In₄PN₂Sb [P4̄m2, #115]
functional: r2SCAN
cell volume: 176.4 Å³
number of formula units Z: 1

Au₅InSi [P4/mmm, #123]
functional: r2SCAN
unit cell volume (Z = 1): 126.9 Å³

Nb₂Ru [P3̄m1, #164]
functional: MS0
conventional cell volume: 97.27 Å³
number of formula units Z: 2

sphene (calcium titanium silicate) [C2/c, #15]
functional: rigid-ion Morse (force field)
unit cell volume (Z = 4): 374.0 Å³
volume per atom: 11.69 Å³

SrCaGaSn [Amm2, #38]
functional: r2SCAN
unit-cell volume (Z = 2): 245.8 Å³

OsAsS [Fdd2, #43]
functional: r2SCAN
volume of the unit cell (Z = 16): 789.1 Å³

NiCuAl3 [R3m]
functional: r2SCAN+rVV10
unit cell volume (hexagonal axes, 15 atoms): 199.7 Å³

InAsS3 [Cmc21]
functional: vdW-DF-cx
unit cell volume (20 atoms): 430.6 Å³
volume per atom: 21.53 Å³

Ca₃Al₂N₄ [P2₁2₁2₁, #19]
functional: r2SCAN
unit cell volume: 980.6 Å³
number of atoms in the cell: 72

Ti₂Pd₂Au₂InAl [P4̄m2, #115]
functional: BEEF-vdW
unit cell volume: 136.7 Å³
number of atoms in the cell: 8

CuMn₂IO₆ [R3, #146]
functional: PBEsol
cell volume V (hexagonal axes): 334.0 Å³
number of formula units Z: 3
volume per atom: 11.13 Å³

Ga₃Al₅As₄P₄ [R3m, #160]
functional: r2SCAN
volume of the conventional unit cell (hexagonal axes): 1038 Å³
number of formula units Z: 3
volume per atom: 21.62 Å³

InAsSe₃ [C2/m, #12]
functional: r2SCAN+rVV10
conventional cell volume: 498.4 Å³
number of formula units Z: 4
volume per atom: 24.92 Å³

Ba₃HfTi₂O₉ [Cm, #8]
functional: PBEsol
cell volume (30 atoms): 396.2 Å³
volume per atom: 13.21 Å³

Bi₂FeCrO₆ (bismuth iron chromium oxide) [R3, #146]
functional: HSE06
cell volume V (hexagonal axes): 367.2 Å³
number of formula units Z: 3

AlB₅N₆ [P6̄m2, #187]
functional: PBE+D3(BJ)
unit cell volume (Z = 1): 122.3 Å³
volume per atom: 10.19 Å³